Calculated properties

AlGaSe$_5$ (I$\bar{4}$, no. 82) by SCAN+rVV10 -> cell volume V (Z = 2) 342.5 Å³